chalcopyrite AlCuTe2, Al_Cu center, at the allowed chemical potentials that minimize its formation energy
functional: r2SCAN+rVV10 with HSE06 band edges
remark: further charges may be stable
E_form at the VBM (q = +2): -0.07 eV
E_form at the VBM (q = +1): 1.33 eV
E_form at the VBM (q = 0): 2.16 eV
E_form at the VBM (q = -1): 4.40 eV
E_form at the VBM (q = -2): 6.66 eV
E_form at the VBM (q = -3): 9.02 eV

beta-GaN, P_N center
functional: r2SCAN with HSE06 band edges
unpaired electron count at charge +1: 1
unpaired electron count at charge 0: 0.00

Al2GaInBAs5 (Cm)
functional: vdW-DF2
calculated smallest valence-to-conduction band gap at the same k-point: 0.625 eV

amorphous indium-gallium-tellurium-selenium (14 at.% In, 8 at.% Ga, 73 at.% Te and 5 at.% Se)
functional: r2SCAN with HSE06's shift
remark: a learned potential made the glass
refractive index n at λ = 1550 nm: 4.194

Ra2Ba2O7 (P4/nmm)
functional: HSE
calculated Eg: 3.2 eV

Cu2AlS3 (Cc)
functional: r²SCAN
B0: 86 GPa

crednerite MnCuO2
functional: HSEsol
heat of formation: -1.5 eV/atom

zirconium palladium nickel silicide ZrPd2NiSi4 (Pm), biaxially strained by +2.25% in the (100) plane
functional: r²SCAN
density of states within about 0.2 eV of the Fermi energy: 0.378 states/eV per atom
E_strained − E_unstrained: 8.320 meV per atom
mean biaxial stress (tension positive): 3.766 GPa

TaCu2Pb2Ba2O8Cl (P4/mmm)
functional: r2SCAN shifted to the HSE06 gap
calculated energy difference ΔE (absorption onset minus band gap): 0.07 eV
lowest photon energy with direct absorption coefficient α_dir ≥ 10 μm⁻¹: 3.01 eV
589 nm absorption coefficient due to k-conserving transitions: 0.00 per μm
photovoltaic efficiency limit of a 0.5 μm film from direct optical transitions: 10.2 %

C4H10Br2CuN10 (P-1)
functional: PBEsol+D3(BJ)
largest local magnetic moment (spin contribution): 0.477 Bohr magnetons

holmium oxide Ho2O3 (Ia-3), (111) surface plane, terminated by 3 O over 3 O and 3 O
functional: r²SCAN
perpendicular relaxation of the outermost oxygen atoms away from the slab's central plane: -0.07 Å

strontium tantalum vanadium oxide SrTa2V2O11 (Cm)
functional: HSE
calculated Eg: 4.2 eV

TlSnPS4 (Pna21)
functional: r2SCAN+rVV10 shifted to the HSE06 gap
zero-frequency electronic refractive index: 2.71
electronic dielectric constant: 7.34
n at 589 nm: 2.99
double refraction at long wavelengths: 0.052
589 nm birefringence: 0.056
lowest photon energy with direct absorption coefficient α_dir ≥ 1 μm⁻¹: 2.51 eV

lithium thallium gallium telluride Li7TlGa8Te16 (P-4), (120) surface plane
functional: r²SCAN
surface energy: 0.4 J/m²

GaI3O9 (P63), Zn_Ga center
functional: HSE
remark: further charges may be stable
trap level Et − Ev (+3/+1): 0.61 eV
trap depth Ec − Et (+3/+1): 4.30 eV
trap level Et − Ev (+1/−1): 0.97 eV
trap depth Ec − Et (+1/−1): 3.93 eV

Pd-Cu-Sn compound Pd2CuSn (I4/mmm), ε_biax = -4.5% in the (010) plane, all other strains zero
functional: GGA-PBEsol
frequency of the lowest Γ-point optical mode (negative values denote imaginary frequencies): 132.6 cm-1